Computed values

Au2In3Al in P-4m2 by r2SCAN -> nearest-neighbour Au–Al distance 2.72 Å, nearest-neighbour Au–In distance 2.72 Å
Cs3MnCl6 in No. 139 by r2SCAN+U+rVV10 -> nearest-neighbour Mn–Cl distance 2.26 Å, nearest-neighbour Cs–Cl distance 3.39 Å
CsRb2PuF6 in No. 14 by r2SCAN -> nearest-neighbour Pu–F distance 2.27 Å, nearest-neighbour Rb–F distance 2.77 Å, nearest-neighbour Cs–F distance 2.86 Å
BaPdP in No. 14 by r2SCAN+rVV10 -> nearest-neighbour Pd–P distance 2.29 Å, nearest-neighbour Ba–Pd distance 3.29 Å
HoMoC2 in No. 62 by r2SCAN -> nearest-neighbour Mo–C distance 2.01 Å, nearest-neighbour Ho–C distance 2.44 Å
C8H18N2S in No. 2 by r2SCAN+rVV10 -> nearest-neighbour C–H distance 1.09 Å, nearest-neighbour C–N distance 1.47 Å, nearest-neighbour N–S distance 1.53 Å
RaIn2Po4 in No. 97 by r2SCAN+rVV10 -> nearest-neighbour In–Po distance 2.91 Å, nearest-neighbour Ra–Po distance 3.74 Å
SbAsO4 in P21/c by r2SCAN -> nearest-neighbour As–O distance 1.65 Å, nearest-neighbour Sb–O distance 2.06 Å
CsLiLa2Se4 in No. 63 by r2SCAN+rVV10 -> nearest-neighbour Li–Se distance 2.53 Å, nearest-neighbour La–Se distance 2.97 Å, nearest-neighbour Cs–Se distance 3.58 Å
MnN2Br2 in No. 12 by r2SCAN+rVV10 -> shortest N–N bond length 1.09 Å, nearest-neighbour Mn–Br distance 2.68 Å
Hg(CF3SO3)2·2H2O in No. 2 by r2SCAN+rVV10 -> nearest-neighbour H–O distance 0.98 Å, nearest-neighbour C–F distance 1.33 Å, nearest-neighbour S–O distance 1.44 Å, nearest-neighbour Hg–O distance 2.13 Å
GdPdIn in No. 189 by r2SCAN -> nearest-neighbour Pd–In distance 2.77 Å, nearest-neighbour Gd–Pd distance 3.04 Å